DFT results

Within HSE06 + spin-orbit coupling, the InSb0.3125As0.6875–GaSb0.8125As0.1875 heterointerface on GaSb(001) is found to have a computed second layer's gap of 0.371 eV.